Computed values

Calculations on the rhombohedral BaTiO3(11-20)/cubic PbTe(110) interface with r²SCAN+rVV10 with HSE06 band edges yield a barrier height for holes going from the film to the substrate of -2.70 eV.